Calculated properties

Q: What does PBEsol give for MoSe3 (space group P21/c)?
A: The unit cell volume is 702.5 Å³ and the number of atoms in the cell is 32.

Q: What does PET-OMAD-S (machine-learned potential) give for Ca3Mg (space group P63/mmc)?
A: The unit cell volume is 279.7 Å³, the number of atoms in the cell is 8 and the volume per atom is 34.96 Å³.

Q: What does HSE06+D3 give for LiTeTl (space group P4/nmm)?
A: The unit cell volume is 157.3 Å³ and the number of formula units Z is 2.

Q: What does r2SCAN give for KCaI3 (space group R3c)?
A: The cell volume V (hexagonal axes, 30 atoms) is 1323 Å³.